Simulation summary

Formula  Symmetry  Method  Result
Li<sub>2</sub>Be<sub>2</sub>SiAs  No. 99  r2SCAN+rVV10  volume of the unit cell (Z = 1) 83.70 Å³
NaLiCa<sub>2</sub>I<sub>6</sub>  No. 146  DFT (PBEsol)  cell volume V (hexagonal axes) 1084 Å³; number of formula units Z 3